{"compound": "Hf2V2Rh", "space_group": "I4/mmm, no. 139", "method": "r2SCAN", "remark": "metallic, and in good metals electrons carry most of the heat", "Pugh's ductility index (B/G)": 2.30, "longitudinal sound velocity [km/s]": 4.44, "shear wave velocity [km/s]": 2.33, "Debye-averaged speed of sound [km/s]": 2.61, "Debye temperature T_D [K]": 303, "κ_min [W/mK]": 0.77}
{"compound": "Y3WAl3Ge2", "space_group": "P-62m", "method": "r2SCAN", "remark": "metallic, and in good metals electrons carry most of the heat", "Pugh's ductility index (B/G)": 1.45, "longitudinal sound velocity [km/s]": 5.41, "shear wave velocity [km/s]": 3.24, "Debye-averaged speed of sound [km/s]": 3.59, "Debye temperature T_D [K]": 391, "κ_min [W/mK]": 0.89}
{"compound": "ScSiTe3", "space_group": "P-31m, no. 162", "method": "r²SCAN+rVV10", "Pugh's ductility index (B/G)": 1.52, "longitudinal sound velocity [km/s]": 3.15, "shear wave velocity [km/s]": 1.86, "Debye-averaged speed of sound [km/s]": 2.06, "Debye temperature T_D [K]": 197, "κ_min [W/mK]": 0.39}
{"compound": "Ca2HfPt7As3", "space_group": "I-4m2", "method": "r2SCAN", "remark": "metallic, and in good metals electrons carry most of the heat", "Pugh's ductility index (B/G)": 3.17, "longitudinal sound velocity [km/s]": 4.01, "shear wave velocity [km/s]": 1.89, "Debye-averaged speed of sound [km/s]": 2.12, "Debye temperature T_D [K]": 239, "κ_min [W/mK]": 0.62}
{"compound": "La2AgSi2", "space_group": "C2/m, no. 12", "method": "r2SCAN", "remark": "metallic, and in good metals electrons carry most of the heat", "Pugh's ductility index (B/G)": 1.79, "longitudinal sound velocity [km/s]": 4.55, "shear wave velocity [km/s]": 2.57, "Debye-averaged speed of sound [km/s]": 2.86, "Debye temperature T_D [K]": 293, "κ_min [W/mK]": 0.64}
{"compound": "BaMoCoP2", "space_group": "I-4m2, no. 119", "method": "r2SCAN", "remark": "metallic, and in good metals electrons carry most of the heat", "Pugh's ductility index (B/G)": 2.14, "longitudinal sound velocity [km/s]": 4.86, "shear wave velocity [km/s]": 2.61, "Debye-averaged speed of sound [km/s]": 2.91, "Debye temperature T_D [K]": 320, "κ_min [W/mK]": 0.76}
{"compound": "HgO2", "space_group": "Pbca", "method": "r²SCAN+rVV10", "Pugh's ductility index (B/G)": 4.99, "longitudinal sound velocity [km/s]": 3.04, "shear wave velocity [km/s]": 1.21, "Debye-averaged speed of sound [km/s]": 1.37, "Debye temperature T_D [K]": 167, "κ_min [W/mK]": 0.51}
{"compound": "C14H11NO3", "space_group": "P21", "method": "r²SCAN+rVV10", "Pugh's ductility index (B/G)": 2.15, "longitudinal sound velocity [km/s]": 3.27, "shear wave velocity [km/s]": 1.75, "Debye-averaged speed of sound [km/s]": 1.96, "Debye temperature T_D [K]": 271, "κ_min [W/mK]": 0.82}